{"formula": "Al1 As2 K2 Rb1", "sg": "Ibam, No. 72", "xc": "r²SCAN+rVV10", "K quadrupolar coupling constant CQ (absolute value) [MHz]": 4.45, "highest zero-field quadrupole resonance frequency of the K nuclei [MHz]": 2.37, "Vzz at the Al nucleus [×10²¹ V/m²]": 0.199, "ηQ(Al)": 0.52, "Al quadrupolar coupling constant CQ (absolute value) [MHz]": 0.707, "highest zero-field quadrupole resonance frequency of the Al nuclei [MHz]": 0.202}
{"formula": "ordered IrSnSe0.5S0.5", "sg": "Pc, No. 7", "case": "biaxial ε∥ = -1.2%, (010) plane", "xc": "r²SCAN", "remark": "doubtful", "hole eff. mass (directional harmonic avg.) [mₑ]": 0.367}
{"formula": "Fe3 O13 P3 Sr1", "sg": "P2_1/m, No. 11", "case": "(100) slab, outermost layer O, subsurface 2 O", "xc": "r²SCAN+U", "filled surface-state level above Ev [eV]": 0.60, "half the trace of the surface stress tensor (tensile positive) [N/m]": 0.1}
{"formula": "Sb2 Se5 Sn1", "sg": "P1, No. 1", "xc": "r²SCAN and r²SCAN+rVV10", "remark": "signs depend on the cell's orientation", "ionic Pockels coefficient r23 [pm/V]": 6.15, "ionic Pockels coefficient r33 [pm/V]": 5.82, "ionic Pockels coefficient r42 [pm/V]": 3.64, "ionic Pockels coefficient r11 [pm/V]": -1.42, "ionic Pockels coefficient r21 [pm/V]": 2.57, "ionic Pockels coefficient r43 [pm/V]": 0.74}
{"formula": "Fe1 Hf3 Ru2", "sg": "P4/mmm, No. 123", "xc": "r²SCAN", "average atomic basin volume of hafnium from Bader analysis [Å3]": 13.2, "average atomic basin volume of iron from Bader analysis [Å3]": 17.2, "average atomic basin volume of ruthenium from Bader analysis [Å3]": 20.8}
{"formula": "N4 Sn2 Zr1", "sg": "Imma, No. 74", "xc": "r²SCAN+rVV10", "mass density [g/cm3]": 6.85, "energy relative to competing phases [meV atom⁻¹]": 84, "cohesive energy Ec [eV atom⁻¹]": 5.14}
{"formula": "Ge1 Ru2 Ti1", "sg": "P4/mmm, No. 123", "xc": "r²SCAN", "bulk modulus K [GPa]": 244}
{"formula": "BiPtAlO6", "sg": "P-31c", "xc": "r²SCAN", "elastic constant C11 [GPa]": 315, "elastic constant C12 [GPa]": 110, "elastic constant C13 [GPa]": 108, "elastic constant C33 [GPa]": 193, "elastic constant C44 [GPa]": 121, "elastic constant C15 [GPa]": 3.9}
{"formula": "Ba1 In2 Pd1 Si1", "sg": "I4mm, No. 107", "xc": "r²SCAN", "average Ba Bader charge [e]": 1.25, "average Pd Bader charge [e]": -0.95, "average In Bader charge [e]": 0.17, "average Si Bader charge [e]": -0.64}
{"formula": "S1 Se1 Si1", "sg": "Ima2, No. 46", "case": "under biaxial strain of +2% in the (010) plane, other dimensions fixed", "xc": "PET-OMAD-S+D3(BJ) (machine-learned potential)", "remark": "doubtful: it relaxed to a cell whose proportions differ from the given one's by over 8%; without LO-TO splitting", "top zone-centre optical mode [cm^-1]": 563}
{"formula": "Ge1 Mn1 Rh1", "sg": "P-62m, No. 189", "xc": "r²SCAN", "average atomic basin volume of manganese from Bader analysis [Å3]": 11.6, "average atomic basin volume of rhodium from Bader analysis [Å3]": 17.5, "average atomic basin volume of germanium from Bader analysis [Å3]": 15.3}
{"formula": "Ac3 Ga5 O14 Pb1", "sg": "P321, No. 150", "case": "at 600 kelvin", "xc": "r²SCAN", "Λ_median of heat-carrying phonons [nm]": 2.8, "median vg of heat-carrying phonons [km s⁻¹]": 1.9, "median relaxation time of heat-carrying phonons [ps]": 1.5}
{"formula": "As2 Ba1 Pt2", "sg": "P-1, No. 2", "case": "ISPIN = 1", "xc": "r²SCAN", "mass density [g/cm3]": 10.33, "cohesive energy Ec [eV atom⁻¹]": 4.69, "electronic DOS g(EF) [per eV per atom]": 0.435}
{"formula": "Ba1 Cu1 In1 Si2", "sg": "I-4m2, No. 119", "case": "fixed BaCuAlSi2 cell", "xc": "GGA-PBEsol", "density of states within about 0.2 eV of the Fermi energy [states/eV per atom]": 0.213}
{"formula": "Ga2 Pd1 Sr2", "sg": "C2/m, No. 12", "xc": "r²SCAN", "ħω_p [eV]": 3.24, "vF,rms [×10⁵ m/s]": 4.17, "product of electrical resistivity ρ and carrier mean free path λ [×10⁻¹⁶ Ω m²]": 21.3, "smallest principal plasma frequency [eV]": 1.83, "maximum Drude plasma frequency [eV]": 4.59, "product of resistivity and electron mean free path along the most favourable axis [×10⁻¹⁶ Ω m²]": 11.4}
{"formula": "Se1 Ta2", "sg": "P4/nmm, No. 129", "xc": "r²SCAN+rVV10", "D(EF) [per eV per atom]": 0.62}
{"formula": "Pa1 S3 Sc1", "sg": "Cmcm, No. 63", "xc": "r²SCAN", "hole effective mass along a [mₑ]": 1.9, "mh* along b [mₑ]": 6.5, "hole effective mass along [001] [mₑ]": 13}
{"formula": "Cl4 F2 Rb2 Rh1", "sg": "C2/m, No. 12", "xc": "r²SCAN+rVV10", "valence-band effective DOS at room temperature [cm⁻³]": 1.9e+20, "splitting between the top valence band and the next same-spin band [eV]": 0.08, "energy distance to the opposite-spin VBM [eV]": 0.31}
{"formula": "MgTi2CoIr2Ga2", "sg": "P-4m2", "xc": "r²SCAN", "D(EF) [per eV per atom]": 0.45}
{"formula": "potassium pentafluorotellurate", "sg": "Pbcm, No. 57", "xc": "r²SCAN", "K 3p electron count per atom (filled states)": 6.0, "potassium 3p band centre (filled states only, valence band top at zero) [eV]": -10.04, "Te 5s electron count per atom (filled states)": 1.5, "tellurium 5s band centre (filled states only, valence band top at zero) [eV]": -7.38, "Te 5p electron count per atom (filled states)": 1.5, "tellurium 5p band centre (filled states only, valence band top at zero) [eV]": -4.25}
{"formula": "orthorhombic Cu8GeS6", "xc": "r²SCAN", "bulk modulus K [GPa]": 70}
{"formula": "Al5 Au1 Ru4", "sg": "P4/mmm, No. 123", "xc": "r²SCAN+rVV10", "calculated energy band gap [eV]": 0.00}
{"formula": "Ag1 Bi2 Ca1", "sg": "P4/nmm, No. 129", "xc": "GGA-PBEsol", "bulk modulus K [GPa]": 51}
{"formula": "Au1 Ca2 Si2", "sg": "C2/m, No. 12", "case": "(20-1) slab, outermost layer Si, subsurface Ca", "xc": "r²SCAN", "half the trace of the surface stress tensor (tensile positive) [N/m]": 1.0}
{"formula": "C18H14N2S4", "sg": "P2_1/c, No. 14", "xc": "HSE06+D3(BJ)", "electron effective mass [mₑ]": 2.72}
{"formula": "Ba1 Bi1 F1 Mg1", "sg": "P4/nmm, No. 129", "case": "biaxial ε∥ = +2%, (001) plane", "xc": "r²SCAN+D3(BJ)", "lowest optical-branch frequency at the BZ center (negative for an imaginary mode) [cm^-1]": 58.49, "⟨ε∞⟩": 7.252, "direction-averaged n(0)": 2.693}
{"formula": "Zn2FeSbO6", "sg": "R3", "xc": "r²SCAN+U", "hull distance [meV atom⁻¹]": 21, "mass density [g/cm3]": 6.31, "formation energy per atom including spin-orbit coupling [eV atom⁻¹]": -1.684}
{"formula": "hafnium nitride", "sg": "P6_3/mmc, No. 194", "xc": "r²SCAN", "average atomic basin volume of hafnium from Bader analysis [Å3]": 11.5, "average atomic basin volume of nitrogen from Bader analysis [Å3]": 11.7}
{"formula": "PdSn3 on β-Ga2O3(001)", "xc": "r²SCAN with HSE06 band edges", "remark": "this method failed its lab check", "n-type Schottky barrier height [eV]": 1.21, "p-type Schottky barrier height [eV]": 2.97}
{"formula": "glassy Ge–Sb–Te–Se (31 at.% Ge, 37 at.% Sb, 27 at.% Te and 5 at.% Se)", "xc": "r²SCAN+rVV10", "remark": "a learned potential made the glass", "ρ [g/cm3]": 5.708, "E [GPa]": 31.478, "average number of nearest neighbors per atom": 3.087, "average bond distance [Å]": 2.729, "formation energy [eV atom⁻¹]": 0.076}
{"formula": "ordered Ga0.5Al0.5As0.5Sb0.5", "sg": "Pmm2, No. 25", "case": "biaxial ε∥ = -1.6%, (001) plane", "xc": "r²SCAN", "unit-cell parameter a [Å]": 4.118, "lattice parameter b [Å]": 4.123, "lattice constant c [Å]": 6.000, "mass density [g/cm3]": 4.783, "mean distance to the closest neighbouring atom [Å]": 2.514, "shortest Sb–neighbor distance in the first coordination shell [Å]": 2.606}
{"formula": "R-3m TlSbTe2(10-14) on Pm-3m CsPbCl3(100), fit 2", "xc": "r²SCAN+rVV10 with HSE06 band edges", "valence band step from CsPbCl3 to TlSbTe2 [eV]": 0.898, "conduction band step from CsPbCl3 to TlSbTe2 [eV]": -0.543}